Computed values

YPd2F11 in I4/mcm; r2SCAN shifted to the HSE06 gap; direct absorption onset at α = 1 μm⁻¹: 3.62 eV; computed optical absorption onset relative to Eg: 0.25 eV; direct absorption onset at α = 10 μm⁻¹: 3.73 eV; direct optical absorption coefficient α at λ = 589 nm: 0.00 per μm; theoretical maximum power conversion efficiency of a 0.5 μm thick solar cell from direct absorption: 0.8 %